According to r2SCAN+rVV10, TeSeO [P21, monoclinic] has a volume of the conventional unit cell of 1710 Å³ and a number of atoms in the cell of 72. According to r²SCAN, BaMgBeAl2N4 [P42/m, tetragonal] has a cell volume V of 423.0 Å³ and a number of formula units Z of 4. At the r²SCAN level, TaPd2Ni [I4/mmm, tetragonal] shows a cell volume of 113.6 Å³, a number of formula units Z of 2 and a volume per atom of 14.20 Å³. At the DFT-LDA level, YRu3B2 [P6/mmm] shows a unit cell volume (Z = 1) of 75.40 Å³ and a volume per atom of 12.57 Å³. At the r²SCAN level, CuInC4N4 [P-43m, cubic] shows a conventional cell volume of 220.5 Å³, a number of atoms in the cell of 10 and a volume per atom of 22.05 Å³. According to r2SCAN+D4+SOC, Hg2Zn4TeSSe4 [C2, monoclinic] has a cell volume of 594.6 Å³, a number of formula units Z of 2 and a volume per atom of 24.78 Å³. According to vdW-DF-cx, tetragonal TlInSe2 [I4/mcm, tetragonal] has a cell volume (Z = 4) of 436.6 Å³. According to PET-OMAD-S (machine-learned potential), Y2ScGaAlN5 [Cm, monoclinic] has a cell volume V (Z = 2) of 234.0 Å³.